Simulation summary

AgLa2As2O (C2/m), +0.8% uniaxial deformation along [001]
functional: DFT-r2SCAN
mean atomic volume: 22.5 Å3/atom

Ti2Fe4SiGe (P4/mmm), 3/3 SL
functional: DFT-r2SCAN
remark: doubtful
electron effective mass: 1.34 m0

Co2MnVTa2 (C2/m)
functional: PET-OMat-S (machine-learned potential)
softest optical mode frequency at q = 0 (negative if unstable): 105.4 cm-1

AuTbSrTe3 (Cmcm)
functional: r²SCAN+rVV10
average Bader volume of Sr: 20.4 Å^3
average Bader volume of Tb: 17.8 Å^3
average Bader volume of Au: 25.7 Å^3
average Bader volume of Te: 39.0 Å^3

YZnSn2 (P4/nmm), +1% biaxial strain in the (001) plane
functional: DFT (LDA)
softest optical mode frequency at q = 0 (negative if unstable): 50.29 cm-1

6H-Ir2SmBa3O9
functional: DFT-HSE06
remark: 4f levels left out
theoretical band gap in one spin channel: 1.39 eV

C20H28NiS6 (P-1)
functional: r²SCAN + spin-orbit coupling
energy separation of the spin-split valence bands: 0.00 meV
valence-band linear Rashba/Dresselhaus spin-splitting coefficient: 0.00 eV Å
conduction-electron spin splitting: 0.00 meV
spin-splitting strength α in the conduction band: 0.00 eV Å

rocksalt NdN, hole carriers
functional: DFT-HSE06
largest ratio of power factor to scattering time at 300 K: 35 ×10¹⁰ W/(m K² s)
largest ratio of power factor to scattering time at 600 K: 110 ×10¹⁰ W/(m K² s)
largest ratio of power factor to scattering time at 900 K: 200 ×10¹⁰ W/(m K² s)

Ga3Al3Sb2PAs3 (Cm), (010) surface, 12.3 Å film
functional: DFT-HSE06
theoretical bandgap energy: 1.42 eV

Cu3(BO3)2 (C2/m)
functional: r²SCAN+U
maximum on-site magnetic moment: 0.73 Bohr magnetons
μ_0M: 0.00 T
FM stabilisation energy against the most favourable competing order: -15 meV per magnetic atom

PaLi2Br6 (P-31c)
functional: r²SCAN+rVV10
electron eff. mass (ab plane): 15 m0

CdNi4Y (F-43m)
functional: DFT-r2SCAN
Re(ε) at 633 nm: -12
imaginary part of the dielectric constant at a wavelength of 633 nm: 18

V3S4 (C2/m)
functional: PBEsol+DMFT
largest paramagnetic-state d-shell local moment at long times: 2.158 Bohr magnetons
max. d-shell μ_inst: 2.548 Bohr magnetons

Na3LaNp2Se6 (C2/m)
functional: r²SCAN+rVV10
electron effective mass: 0.45 m0

La2Pt4Zn5 (Fmmm)
functional: DFT-r2SCAN
average Bader volume of La: 22.0 Å^3
average Bader volume of Pt: 23.3 Å^3
average Bader volume of Zn: 14.5 Å^3

Co5Te6 (R-3)
functional: DFT (LDA)
near-Fermi-level density of states (DOS, window half-width ≈ 0.4 eV): 0.791 states/eV per atom